Computed values

tetragonal PtCr$_2$MoN (P4/mmm, #123) by r2SCAN -> modulus of the Cr atomic spin moment with SO coupling 2.18 μB